With r2SCAN, we obtain for ScAgInSn (Pmmm) an imaginary part of the dielectric constant due to interband transitions at 0.5 eV of 23, an imaginary part of the dielectric constant due to interband transitions at 0.75 eV of 28, an imaginary part of the dielectric constant due to interband transitions at 1 eV of 32, an imaginary part of the dielectric constant due to interband transitions at 1.25 eV of 33, an imaginary part of the dielectric constant due to interband transitions at 1.5 eV of 36 and an imaginary part of the dielectric constant due to interband transitions at 2 eV of 25.
Calculations on Sc3Ni4Sn2 (P-3m1) with r2SCAN yield an imaginary part of the dielectric constant due to interband transitions at 0.5 eV of 45, an imaginary part of the dielectric constant due to interband transitions at 0.75 eV of 37, an imaginary part of the dielectric constant due to interband transitions at 1 eV of 26, an imaginary part of the dielectric constant due to interband transitions at 1.25 eV of 30, an imaginary part of the dielectric constant due to interband transitions at 1.5 eV of 23 and an imaginary part of the dielectric constant due to interband transitions at 2 eV of 16.